Calculated properties

crystal  symmetry  system  method  result
CoGa3  P42/mnm  -  DFT (r2SCAN)  shear modulus 71 GPa; Young's modulus 175 GPa
BaNb2O6 (barium metaniobate)  Pbam  O 1s core level, reference: IrO2, in space group 136  DFT (r2SCAN)  binding energy from the valence band top 527.90 eV; binding energy shift -2.10 eV; initial state part of the shift -3.30 eV; screening part of the shift 1.21 eV